Calculated properties

hexagonal NiS by RPBE → unit-cell volume 55.01 Å³, number of formula units Z 2
sulvanite-type Cu<sub>3</sub>VTe<sub>4</sub> (P-43m) by r²SCAN+rVV10 → unit-cell volume 199.8 Å³, number of formula units Z 1
CrNiPd<sub>4</sub> (C2/m) by r2SCAN → unit-cell volume (12 atoms) 170.5 Å³
Li<sub>4</sub>SeO<sub>5</sub> (C2/c) by r2SCAN → unit-cell volume 384.0 Å³, number of formula units Z 4